Ca1 Ce1 Rb2 S4 [P2/m, #10] by r2SCAN+rVV10 -> centroid of the occupied S 3p PDOS (E_VBM = 0) -1.18 eV
As1 Ba1 Bi1 Ni1 [P4/nmm, #129] by r2SCAN+rVV10 -> C_abs/V of a small sphere in water (400–700 nm) 27 μm²/μm³, C_abs/V of a small sphere in water (700–1350 nm) 3.8 μm²/μm³
cubic MgAl2O4(100)/trigonal Te(10-10) junction by r2SCAN+rVV10 -> minimum interfacial distance 2.70 Å
Au2 La1 Pt1 [C2/c, #15], +1.6% uniaxial strain along [100] by DFT-r2SCAN -> DOS within ~0.2 eV of EF 0.364 states/eV per atom, strain energy 1.067 meV per atom, uniaxial stress (tension positive) 1.015 GPa
Ag2 Cd1 S3 Se1 Sn1 [Cm, #8], electrons in the conduction band by r2SCAN + SOC (remark: The undoped crystal's own electrons and holes change the coefficient by 10 μV/K or more up to 10¹⁸ per cm³ at 900 K, and the second set's often at heavier doping and lower temperature too. Those values hang on the gap, and on giving electrons and holes the same relaxation time. r2SCAN usually makes a gap too narrow. HSE06 gives these bands a gap of 1.14 eV) -> peak relaxation-time-normalized power factor at 300 K 1.3 ×10¹⁰ W/(m K² s), peak relaxation-time-normalized power factor at 600 K 3.5 ×10¹⁰ W/(m K² s), peak relaxation-time-normalized power factor at 900 K 6.5 ×10¹⁰ W/(m K² s)
Mg1 Pt9 V2 [P4/mmm, #123] by DFT-r2SCAN -> number of electrons in occupied 3d states per V atom 3.7, occupied V 3d band centre relative to EF -2.35 eV, number of electrons in occupied 5d states per Pt atom 9.0, occupied Pt 5d band centre relative to EF -3.73 eV
TiTaRe3 [Fmm2], at 20 GPa by DFT-r2SCAN -> DOS within ~0.2 eV of EF 0.539 states/eV per atom
Al1 Cu2 Ga1 O4 [P-3m1, #164], at 300 K by DFT-r2SCAN -> κ_lat 39 W/m·K, lattice thermal conductivity without isotope scattering 40 W/m·K, lattice thermal conductivity κL for 100 nm grains 18 W/m·K, phonon thermal diffusivity 13 mm²/s, isochoric heat capacity per unit volume 2.95 MJ/(m³ K), mode-heat-capacity-weighted average anharmonic linewidth as a percentage of frequency 1.6
LaCuS2 [P21/c], Co on Cu's site by r2SCAN with HSE06 band edges -> (1+/0) CTL above the VBM 0.80 eV, (1+/0) CTL below the CBM 1.40 eV, (0/1−) CTL above the VBM 2.04 eV, (0/1−) CTL below the CBM 0.15 eV
Ag7Ga2 [P-3m1], -1% uniaxial strain along [0001] by SevenNet-0 (machine-learned potential) -> volume 17.7 Å³/atom
Sr2FeGeO6 [Fm-3m] by r2SCAN+U -> plasma frequency 1.94 eV, r.m.s. Fermi speed 2.04 ×10⁵ m/s, ρ0λ product 31.6 ×10⁻¹⁶ Ω m², charge-current spin polarization Pj 82 %
Pb3Be3S2Se4 [Cm], -0.75% uniaxial strain along [010] by DFT-PBEsol -> strong-absorption edge at α = 10 × 10⁴ cm⁻¹ 1.798 eV, power reflection coefficient at 589 nm 33.57 %, index of refraction at 589 nm 3.634, k at 589 nm 0.639, index of refraction at 193 nm 1.658, k at 193 nm 2.071
As1 Ga2 In2 O10 Tl1 [R-3, #148] by r2SCAN+rVV10 -> G 61 GPa, E 162 GPa
In1 Mg1 Ni4 [F-43m, #216] by DFT-r2SCAN -> B0 149 GPa
K-phase YSiO2N (021) [C2/c, #15] by DFT-r2SCAN (remark: may be polar) -> surface energy per unit area 1.57 J/m²
Sc1 Zr4 [I4/m, #87] by DFT-r2SCAN -> ⟨ε2^inter⟩ (800–2500 nm) 40
Co2 Ti4 Zn5 [P2/m, #10] by DFT-r2SCAN -> maximum spin moment within an atomic sphere 0.70 μB
Cu4 Si1 [I4/m, #87] by DFT-HSE06 -> computed energy gap 0.00 eV
Mg1 Pd4 Sb1 [C2/m, #12] by DFT-r2SCAN -> interband part of Im ε(ω) at a photon energy of 0.5 eV 67, interband part of Im ε(ω) at a photon energy of 0.75 eV 38, interband part of Im ε(ω) at a photon energy of 1 eV 28, interband part of Im ε(ω) at a photon energy of 1.25 eV 17, interband part of Im ε(ω) at a photon energy of 1.5 eV 14, interband part of Im ε(ω) at a photon energy of 2 eV 12
nickel phosphorus triselenide [C2/m, #12], at 600 K by r2SCAN+rVV10 -> frequency ω at which the normalized cumulative κL reaches 50% 47 cm-1, frequency ω at which the normalized cumulative κL reaches 90% 95 cm-1
alpha-YSF [P4/nmm] by DFT-r2SCAN -> 1D u_rms(Y) at 298 K 0.071 Å, 1D u_rms(S) at 298 K 0.074 Å, 1D u_rms(F) at 298 K 0.088 Å
Li2CdGeO4 [Pmn21] by HSEsol -> computed smallest valence-to-conduction band separation at the same k-point 4.37 eV, mass density 4.80 g cm⁻³, energy above the lowest-energy combination of other phases -19 meV per atom
Na5 O6 Pu1 [C2/m, #12], neutral O vacancy defect (site 1 of 2), 36-atom cell by DFT-r2SCAN -> net spin magnetic moment per cell 5 μB, maximum local spin moment 2.616 μB
CdGaAsS [R3m], S vacancy by r2SCAN with HSE06 band edges -> zero-phonon line (ZPL) for hole capture at q = +1 0.70 eV, average phonon energy for hole capture in charge state +1 10 meV, classical barrier for nonradiative hole capture in charge state +1 0.01 eV
F2 O1 Te1 [P21, #4], free holes by r2SCAN + SOC -> S at carrier concentration 1e+18 cm⁻³ and T = 600 K 740 uV/K, S at carrier concentration 1e+19 cm⁻³ and T = 600 K 542 uV/K, S at carrier concentration 1e+20 cm⁻³ and T = 600 K 344 uV/K, S at carrier concentration 1e+21 cm⁻³ and T = 600 K 155 uV/K
C4 Si1 Ti2 V1 [P3m1, #156] by PET-OMat-S (machine-learned potential) -> formation enthalpy -0.08 eV atom⁻¹
Ba6 Mo1 O12 W1 [R-3, #148], -2% biaxial strain in the (10-10) plane by DFT-r2SCAN (remark: doubtful) -> hole effective mass (harmonic mean over directions) 3.845 m₀
gallium tantalate [C2/m, #12] by r2SCAN+D3(BJ) (remark: doubtful) -> hole effective mass (harmonic mean over directions) 2.638 m₀
FeSb2 [I4/mcm], on the lattice of FeBi2 by DFT-PBEsol -> magnetization M 0.81 Bohr magnetons per atom
F6 Hf1 Rb1 Tl1 [P312, #149] by DFT (LDA) -> volume 19.1 Å³/atom
Ag1 Au1 Cs4 Sb2 [C2/m, #12] by r2SCAN+rVV10 -> mean Bader atomic volume of cesium 40.4 Å3, mean Bader atomic volume of silver 32.5 Å3, mean Bader atomic volume of gold 36.6 Å3, mean Bader atomic volume of antimony 46.9 Å3
Cd1 O6 Pu1 Sc1 [P-31c, #163] by r2SCAN shifted to the HSE06 gap -> refractive index in the long-wavelength limit 2.27, optical dielectric constant 5.17, index of refraction at 589 nm 2.41, long-wavelength refractive-index anisotropy 0.209, birefringence at 589 nm 0.241, Abbe number Vd 11